Computed values

crystal	symmetry	theory	result
Ta5Fe3	P63/mcm	DFT (r2SCAN)	distance to the convex hull 165 meV per atom; atomization energy per atom 6.63 eV per atom; density of states at the Fermi level 0.90 per eV per atom; Sommerfeld constant without mass enhancement 16.96 mJ/(mol K²); density 14.42 g/cc; heat of formation with spin-orbit effects included 0.079 eV per atom
Sc$_2$CrC$_3$ (scandium chromium carbide)	Pbam, no. 55	DFT (r2SCAN)	distance to the convex hull 13 meV per atom; atomization energy per atom 6.21 eV per atom; density of states at the Fermi level 0.34 per eV per atom; Sommerfeld constant without mass enhancement 4.74 mJ/(mol K²); density 4.42 g/cc